Compound  Space group  Theory  Remark  Result
Ti2Co3Al  P4/mmm  TPSS  another spin order may be lower  total magnetic moment 2.1 μB per formula unit
La2MgO4  Cmce  HSE06 hybrid DFT  -  net magnetic moment per formula unit 0.00 μB
Li6FeF8  Immm  r²SCAN+U  -  net moment 0.00 μB per formula unit
K6TiTe4  Pmn21  r2SCAN meta-GGA  the magnetic order is undecided  total magnetic moment 2.00 μB/formula unit
Tl2Ni2O5  P4/mmm  r²SCAN+U  -  total magnetic moment 0.00 μB per formula unit
PtZnGa  P63/mmc  r2SCAN meta-GGA  -  net magnetic moment 0.00 μB/formula unit
TlFe2AuBr8  P-1  r²SCAN+U+rVV10  -  total magnetic moment 0.00 μB per formula unit
FePd2Ni  P2/m  vdW-DF-C09  another spin order may be lower  magnetic moment per formula unit 4.31 μB
Rb2AgInBr6  P21/c  r²SCAN+rVV10  -  total spin moment 0.00 μB/formula unit
Na3CdIn2O6  C2/m  r2SCAN meta-GGA  -  net moment 1.00 μB per formula unit
Sc6Te5S  C2/m  r2SCAN meta-GGA  -  total magnetic moment per formula unit 0.00 μB
Fe5Cd  Cmmm  BEEF-vdW  another spin order may be lower  net moment per formula unit 12.16 μB